First-principles data

crystal, symmetry, method, result
CdZn2SeTe2, Cm, GGA-PBEsol, volume of the conventional unit cell (12 atoms) 333.7 Å³
Sb2O3, P42/mcm, r²SCAN, conventional cell volume 146.5 Å³; number of atoms in the cell 10
Y4CoSi2, P-6, r²SCAN, cell volume V 974.4 Å³; number of atoms in the cell 42
YSc2GaN4, R3m, r²SCAN, unit cell volume (hexagonal axes) 281.3 Å³; number of atoms in the cell 24; volume per atom 11.72 Å³
cubic LaCoO3, Pm-3m, PET-OMat-S (machine-learned potential), volume of the conventional unit cell (5 atoms) 56.60 Å³
Nb4S7Se, Cm, HSE06+D3(BJ), unit cell volume (24 atoms) 447.1 Å³
LiAlO2, P41212, SevenNet-l3i5 (machine-learned potential), unit cell volume 172.9 Å³; number of formula units Z 4
CsLiZrBr4Cl2, C2, AM05, unit cell volume 661.1 Å³; number of formula units Z 2; volume per atom 36.73 Å³
LiInSnO4, P4122, r2SCAN+rVV10, unit cell volume 337.7 Å³; number of atoms in the cell 28
AuBe2, P63/mmc, r²SCAN, unit cell volume 131.3 Å³; number of formula units Z 4
monoclinic Ba2BiTaO6, -, r2SCAN+rVV10, unit-cell volume 312.8 Å³; number of atoms in the cell 20
C2H14N6O6P2Zn, Fdd2, r2SCAN+rVV10, unit cell volume (248 atoms) 2463 Å³